{"formula": "strontium calcium titanium oxide (SrCaTi2O6)", "sg": "Pmc21, orthorhombic", "case": "(2 1 0) slab, O termination above O and O", "xc": "DFT (r2SCAN)", "calculated surface bandgap Eg [eV]": 2.76}
{"formula": "zinc manganese sulfide (ZnMnS2)", "sg": "P3m1, trigonal", "case": "(11-20) slab, ZnMnS2 termination above ZnMnS2", "xc": "DFT (r2SCAN)", "calculated surface bandgap Eg [eV]": 2.39}
{"formula": "Tm6ReO12", "sg": "R-3", "case": "(14-50) surface, ending in 2 O over Tm6ReO8", "xc": "DFT (r2SCAN)", "remark": "4f levels left out", "calculated surface bandgap Eg [eV]": 0.26}
{"formula": "manganese aluminum telluride (MnAl2Te4)", "sg": "I-42m, tetragonal", "case": "(1 0 1) slab, Te termination above Al", "xc": "r2SCAN+rVV10", "calculated surface bandgap Eg [eV]": 1.23}